Simulation summary

crystal & space group & functional & result \\
\hline
BaRhO3 & P63/mmc & r2SCAN meta-GGA & interband ε2 at 0.5 eV 0.63; interband ε2 at 0.75 eV 0.18; interband ε2 at 1 eV 0.28; interband ε2 at 1.25 eV 0.23; interband ε2 at 1.5 eV 0.29; interband ε2 at 2 eV 0.53 \\
LaNiIrSnP & P4/nmm & r2SCAN meta-GGA & number of 5d electrons per iridium atom in filled states 8.1; centroid of the occupied Ir 5d PDOS (EF = 0) -2.56 eV; number of 5s electrons per tin atom in filled states 1.3; centroid of the occupied Sn 5s PDOS (EF = 0) -8.07 eV; number of 5p electrons per tin atom in filled states 2.7; centroid of the occupied Sn 5p PDOS (EF = 0) -3.27 eV \\
Re3Ba4NaO12 & Im-3m, No. 229 & r2SCAN meta-GGA & Re–O nearest-neighbor distance 1.86 Å; Na–O nearest-neighbor distance 2.21 Å; Ba–O nearest-neighbor distance 2.88 Å \\
PtIr2Rh5 & I4/mmm, No. 139 & r2SCAN meta-GGA & interband ε2 at 3 eV 15; interband ε2 at 5 eV 4.0 \\